Formula; Symmetry; Theory; Remark; Result
Au₂Cu₆Pt₄Y; Immm; r2SCAN; -; "unit-cell volume 382.5 Å³; number of formula units Z 2"
Na₅KO₃; I4̄m2; r2SCAN; -; "volume of the conventional unit cell 273.2 Å³; number of atoms in the cell 18"
In₃Se₂S₂; C2/m; SG4; -; "unit cell volume 323.8 Å³; number of formula units Z 2"
MgB₂C₂; Pnnm; PBEsol; -; "cell volume 91.53 Å³; number of formula units Z 2"
PtBeSe₃; P3m1; r2SCAN+rVV10; -; unit-cell volume (Z = 16) 1576 Å³
GaInK₂H₄; Amm2; r2SCAN; doubtful: two programs disagree under PBEsol; "unit-cell volume (16 atoms) 317.6 Å³; volume per atom 19.85 Å³"
Ba2TiPbO6; Fm-3m; optB88-vdW; -; cell volume (40 atoms) 588.7 Å³
RbNaMg2As2; P4mm; r2SCAN+D4; -; "unit cell volume 160.0 Å³; number of atoms in the cell 6"